First-principles data

r2SCAN gives CsRb₂AcF₆ (C2/m) an energy offset between the first and second valence bands of 0.08 eV.